First-principles data

Within r2SCAN, Ga1 Hf2 O8 Ta1 (I$\bar{4}$2m) is found to have a formation energy from the elements of -3.19 eV atom⁻¹.